First-principles data

Na₃BS₃ in C2/c by DFT (r2SCAN) → volume of the unit cell 573.4 Å³, number of formula units Z 4